tetragonal CaSiAs<sub>2</sub> in I-42d
functional: r2SCAN meta-GGA
volume: 24.1 Å³/atom

MgAg2Cu in Fm-3m
functional: GGA-PBEsol
volume: 15.6 Å³/atom